Computed values

Task: estimate the r²SCAN result for Al2MgCa2Si3O12 [P1, no. 1].
Answer: average volume per atom 11 Å³/atom

Q: What does r²SCAN give for Zn4CuFe4 [I4/mmm, no. 139]?
A: The real part of the dielectric function at 633 nm is -6.2 and the Im(ε) at 633 nm is 15.

Task: estimate the r²SCAN result for ZnCaSrAsP [Cmc2_1, no. 36].
Answer: largest linear electro-optic coefficient 0.86 pm/V, largest product of the cubed refractive index and the Pockels coefficient 21.4 pm/V and maximum electro-optic figure of merit n³r/ε (ε along the field) 1.25 pm/V

Task: estimate the HSE06 result for ZnCuSe2 [Pmn2_1, no. 31].
Answer: computed Eg 0.0 eV

Task: estimate the r2SCAN+rVV10, against HSE06's band edges result for a Mn-on-As substitution (Mn_As) in BiAsTe3 [P2_1/m, no. 11].
Answer: energy of the defect's acceptor level (E_VBM = 0) 0.10 eV and trap depth of the deepest defect level, relative to the nearest band edge 0.10 eV

Q: What does r2SCAN+rVV10 give for titanium disulfide [P6_3/mmc, no. 194]?
A: The ab-plane hole mass is 0.17 m_0 and the m*h,∥c is 5.9 m_0.

Q: What does r2SCAN+rVV10 give for melt-quenched amorphous SiTe (atomic ratio Si:Te = 34:66) (remark: a learned potential made the glass; this method failed its lab check; its conductivities tend to be low)?
A: The Allen–Feldman κ at 100 K is 0.106 W m⁻¹ K⁻¹, the Allen–Feldman κ at 150 K is 0.112 W m⁻¹ K⁻¹, the Allen–Feldman κ at 200 K is 0.116 W m⁻¹ K⁻¹, the Allen–Feldman κ at 250 K is 0.118 W m⁻¹ K⁻¹, the Allen–Feldman κ at 400 K is 0.121 W m⁻¹ K⁻¹ and the Allen–Feldman κ at 500 K is 0.121 W m⁻¹ K⁻¹.

Q: What does r²SCAN give for Ta4Li2O11 [R-3c, no. 167]?
A: The ω_max is 917 1/cm, the highest longitudinal-optic mode frequency at the Brillouin zone centre is 917 1/cm, the phonon band centre is 371 1/cm, the Debye temp. (from avg. phonon frequency) is 712 K, the largest phonon band gap is 26 1/cm and the zero-point energy is 69.1 meV atom⁻¹.

Task: estimate the r2SCAN+rVV10 result for Cr2Te2BrCl [Pmm2, no. 25] (at 600 K).
Answer: frequency at which the normalised accumulated lattice thermal conductivity for 100 nm crystallites reaches 50% 58 1/cm and frequency at which the normalised accumulated lattice thermal conductivity for 100 nm crystallites reaches 90% 108 1/cm

Q: What does r²SCAN give for ThTl [Pbcm]?
A: The electron occupation of the 6d subshell per thorium atom is 2.8, the thorium 6d band centre (filled states only, Fermi level at zero) is -1.63 eV, the electron occupation of the 5f subshell per thorium atom is 0.4, the thorium 5f band centre (filled states only, Fermi level at zero) is -1.05 eV, the electron occupation of the 6s subshell per thallium atom is 1.3 and the thallium 6s band centre (filled states only, Fermi level at zero) is -6.63 eV.

Task: estimate the the study of adsorption in HSE06+D4 (starting from r2SCAN's structures) result for the (131) WScB3 surface [Cmcm, no. 63].
Answer: ΔE_ads of O (HSE06-D4) -2.53 eV

Q: What does r²SCAN give for W2AgErO8 [C2/m, no. 12]?
A: The Bader partial charge averaged over Ag sites is 0.75 e, the Bader partial charge averaged over Er sites is 2.31 e, the Bader partial charge averaged over W sites is 3.07 e and the Bader partial charge averaged over O sites is -1.15 e.